Compound  Symmetry  Case  Theory  Work function [eV]
hexagonal Li3PdCu3 intermetallic  P63/m  (0001) surface plane  r2SCAN meta-GGA  3.55
cubic Pd3In7 intermetallic  Im-3m  (100) surface plane, terminated by Pd4In4 over Pd  r2SCAN meta-GGA  4.25
(103) orthorhombic La3CS2 surface  Fddd  -  r2SCAN meta-GGA  2.19
LaPt5  P6/mmm  (21-31) surface  r2SCAN meta-GGA  4.58
monoclinic iridium silicide (Ir4Si5)  P21/m  (001) surface plane, terminated by Si over Ir  r2SCAN meta-GGA  4.69
YPtAg intermetallic  -  film with its surfaces parallel to the (010) planes, around 14 Å in thickness, indices relative to the ordered structure's axes  HSE12s  2.62
orthorhombic Sc5Rh2In4 intermetallic  Pbam  (041) surface plane  r2SCAN meta-GGA  3.77
(010) perovskite CaRuO3 surface  -  terminated by CaO over O  r2SCAN meta-GGA  2.54
Rh6GaAl5  Cmmm  (010) surface, ending in Rh2Al2 over Rh2Al2  r2SCAN meta-GGA  4.93
hexagonal cesium tantalum telluride (CsTaTe3)  P63/mmc  (10-10) surface plane  r²SCAN+rVV10  3.86
(110) tetragonal Ti2NbC2N surface  I4mm  t_film = 13.0 Å  vdW-DF3-opt2  3.91
tetragonal TiRh4Al5 intermetallic  P4/mmm  (110) surface plane, t_film = 4.2 Å  DFT (PBEsol)  4.67
Ca5Rh2  C2/c  (311) surface  r2SCAN meta-GGA  2.67
MgHfPt6  P4/mmm  (100) surface, ending in 4 Pt over MgHfPt2  r2SCAN meta-GGA  5.22
hexagonal scandium tin silicide (Sc5Sn3Si)  P63/mcm  (0001) surface plane, terminated by half a plane of Sc2Si over Sc3Sn3  r2SCAN meta-GGA  3.30
tetragonal ruthenium silicide (Ru5Si3)  P4/mmm  (103) surface plane  r2SCAN meta-GGA  4.94